DFT results

HSE06 predicts that BaSr2IrO6 [C2/m] (remark: doubtful: two programs disagree under PBEsol) has a Ba<sub>3</sub>IrO<sub>6</sub>–Sr<sub>3</sub>IrO<sub>6</sub> mixing energy (C2/m endmembers as reference) of 55.80 meV atom⁻¹.